First-principles data

Formula & Symmetry & Method & Result \\
\hline
ZnBe2Se3 & P42/mmc & r²SCAN+rVV10 & cell volume (12 atoms) 226.9 Å³ \\
VY$_2$O$_5$ & C2/c, no. 15 & r²SCAN+U & cell volume (Z = 8) 898.6 Å³ \\
ZrSrSbPO$_8$ & Cm, no. 8 & r2SCAN & cell volume 361.0 Å³; number of formula units Z 2; volume per atom 15.04 Å³ \\
La4Se3S2O2 & Amm2 & AM05 & cell volume (Z = 2) 544.2 Å³; volume per atom 24.74 Å³ \\
Sc$_3$Se & I-4, no. 82 & r2SCAN & cell volume (Z = 8) 678.6 Å³; volume per atom 21.20 Å³ \\
BiSr$_4$Li$_4$Sb$_3$ & I4mm, no. 107 & HSE06 & cell volume (24 atoms) 673.9 Å³ \\
AgCaN & P4$_2$/mmc, no. 131 & r2SCAN & cell volume (Z = 2) 105.0 Å³ \\
moissanite-6H (SiC) & - & PET-OMat-S (machine-learned potential) & cell volume 125.8 Å³; number of atoms in the cell 12 \\
Cr$_2$GaBaO$_8$ & P-3, no. 147 & r²SCAN+U & cell volume 169.4 Å³; number of formula units Z 1 \\
SnAu$_4$Mg$_2$Y & R-3m, no. 166 & r2SCAN & cell volume (hexagonal axes, Z = 3) 488.2 Å³ \\
Hg$_2$Cr$_2$C & P-3m1, no. 164 & r2SCAN & cell volume 75.60 Å³; number of atoms in the cell 5; volume per atom 15.12 Å³ \\
In$_2$Al$_3$As$_4$Bi & I-4m2, no. 119 & r2SCAN & cell volume 533.9 Å³; number of formula units Z 2 \\